DFT results

Ta2OsIr in I4/mmm / r2SCAN meta-GGA / crystallographic density Dx 19.35 g/cc / cohesion energy 8.23 eV atom⁻¹ / electronic DOS g(EF) 0.93 per eV per atom
orthorhombic MgCr4SiB4 in Cmmm / r2SCAN meta-GGA / crystallographic density Dx 5.33 g/cc / formation energy with respect to competing phases 149 meV/atom / cohesion energy 4.73 eV atom⁻¹ / electronic DOS g(EF) 0.33 per eV per atom
triclinic Ca2MnSbO6 in P-1 / r2SCAN meta-GGA / crystallographic density Dx 5.01 g/cc / formation energy with respect to competing phases 3 meV/atom / cohesion energy 5.19 eV atom⁻¹
tetragonal Zn2GeS4 in I-4 / r2SCAN meta-GGA / crystallographic density Dx 3.81 g/cc / formation energy with respect to competing phases 19 meV/atom / cohesion energy 3.38 eV atom⁻¹